First-principles data

MgZn₃O₄ [No. 31] was studied in SevenNet-0 (machine-learned potential), where its volume of the conventional unit cell equals 197.8 Å³ and its number of formula units Z equals 2.